First-principles data

InGa2Al2As5 (indium gallium aluminum arsenide) (Cm)
functional: r2SCAN
cell volume: 390.0 Å³
number of atoms in the cell: 20
volume per atom: 19.50 Å³

norrishite (KLiMn2Si4O12)
functional: r2SCAN+U
unit cell volume (40 atoms): 472.4 Å³

Pd2SnGe (palladium tin germanide) (Pmn21)
functional: r2SCAN
unit cell volume: 142.3 Å³
number of formula units Z: 2

K8P2Po (Immm)
functional: r2SCAN+rVV10
volume of the unit cell (Z = 2): 759.2 Å³

Ag2MgBr4 (silver magnesium bromide) (I-42m)
functional: r2SCAN+rVV10
cell volume: 418.7 Å³
number of formula units Z: 2
volume per atom: 29.91 Å³

GeIrTe4 (C2/m)
functional: r2SCAN+rVV10
unit-cell volume: 309.8 Å³
number of formula units Z: 2

Na2TaNbO4 (sodium tantalum niobium oxide) (P-6m2)
functional: r2SCAN
volume of the conventional unit cell: 86.88 Å³
number of formula units Z: 1

MoP (molybdenum phosphide) (I41md)
functional: HSE06
unit cell volume (Z = 4): 113.0 Å³

Y3PdSi3 (yttrium palladium silicide) (Imm2)
functional: r2SCAN
cell volume V: 297.2 Å³
number of atoms in the cell: 14

intermetallic Ca4Mg2CoRh3 (C2)
functional: HISS
remark: doubtful
unit cell volume (20 atoms): 441.4 Å³

PbFCl-type NdSeF
functional: r2SCAN
cell volume (6 atoms): 116.9 Å³
volume per atom: 19.48 Å³

KHgAu(CN)3 (C2/m)
functional: PBEsol
unit-cell volume: 714.2 Å³
number of atoms in the cell: 36
volume per atom: 19.84 Å³

intermetallic TaMoCo3Cu (R3m)
functional: HSEsol
unit cell volume (hexagonal axes, Z = 3): 229.7 Å³
volume per atom: 12.76 Å³

Ba2La2Cu2Se3S3 (Pm)
functional: PET-MAD-S 1.6+D3(BJ) (machine-learned potential)
cell volume V (12 atoms): 328.0 Å³
volume per atom: 27.33 Å³

face-centered cubic Ag
functional: PBEsol
cell volume (4 atoms): 66.63 Å³
volume per atom: 16.66 Å³

Pb2TiSnO6 (lead titanium tin oxide) (I4mm)
functional: PBEsol
unit cell volume (20 atoms): 258.7 Å³

SnGeSi4 (P3m1)
functional: TM
volume of the unit cell: 134.0 Å³
number of atoms in the cell: 6

FrCoBr3 (francium cobalt bromide) (P63/mmc)
functional: r2SCAN+U+rVV10
volume of the conventional unit cell (10 atoms): 313.9 Å³

YScAu2 (Amm2)
functional: r2SCAN
volume of the unit cell (Z = 2): 175.5 Å³
volume per atom: 21.94 Å³

Rb2KNb3O9 (P3m1)
functional: LDA
unit-cell volume (15 atoms): 191.4 Å³

Cs2CdO2 (cesium cadmium oxide) (I4/mmm)
functional: HSE06
unit-cell volume: 290.6 Å³
number of formula units Z: 2

YbH4As2 (I41/amd)
functional: MACE-MPA-0 (machine-learned potential)
cell volume V (28 atoms): 473.1 Å³
volume per atom: 16.90 Å³

K2NiF4-type Ca2SiO4
functional: MACE-MPA-0 (machine-learned potential)
unit cell volume: 152.9 Å³
number of atoms in the cell: 14

CsLiSO4 (Pnma)
functional: r2SCANh
conventional cell volume (28 atoms): 449.1 Å³

MgGa2Te4 (magnesium gallium telluride) (Ama2)
functional: r2SCAN
cell volume: 915.7 Å³
number of atoms in the cell: 28

intermetallic PtNi3Al4 (R3)
functional: PBE
unit cell volume (hexagonal axes): 313.7 Å³
number of atoms in the cell: 24

beta-MoSi2 (P6222)
functional: r2SCAN
cell volume (Z = 3): 119.7 Å³

LaScMn2Si2C (Cm)
functional: r2SCAN
unit cell volume (Z = 2): 235.2 Å³
volume per atom: 16.80 Å³

LaMgGe (lanthanum magnesium germanide) (I41md)
functional: PET-OMat-S (machine-learned potential)
cell volume V (Z = 4): 312.5 Å³

Zr2PbSi (zirconium lead silicide) (Pmn21)
functional: PET-OMat-S (machine-learned potential)
cell volume: 172.5 Å³
number of formula units Z: 2
volume per atom: 21.57 Å³

intermetallic Ta2Mo5 (I4/mmm)
functional: EAM (force field)
cell volume V (14 atoms): 226.6 Å³
volume per atom: 16.19 Å³

CsCdBr2Cl (P4/mmm)
functional: r2SCAN
volume of the unit cell: 161.9 Å³
number of formula units Z: 1